Compound, Space group, Theory, Result
anatase-type stannic oxide, -, LDA, volume of the unit cell 166.5 Å³; number of formula units Z 4; volume per atom 13.88 Å³
Pd5CdSb, P4/mmm, r2SCAN, volume of the unit cell 120.8 Å³; number of atoms in the cell 7; volume per atom 17.25 Å³
MgAl, "R-3m, #166", PBE, "volume of the unit cell (hexagonal axes, Z = 3) 117.3 Å³"
D8₈ Mn5Si3, -, r2SCAN, volume of the unit cell (Z = 2) 202.4 Å³